DFT results

hafnium titanium carbide HfTi2C3 in P-3m1, #164
functional: PBEsol
conventional cell volume: 64.12 Å³
number of atoms in the cell: 6

ordered Hg0.5Cd0.5Se in P3m1, #156
functional: HSE06
conventional cell volume: 234.1 Å³
number of atoms in the cell: 8

GeS in Pmn21, #31
functional: LDA
remark: doubtful
conventional cell volume: 75.60 Å³
number of formula units Z: 2

CeLi2In intermetallic in Fm-3m, #225
functional: PET-OMat-S (machine-learned potential)
conventional cell volume: 346.9 Å³
number of atoms in the cell: 16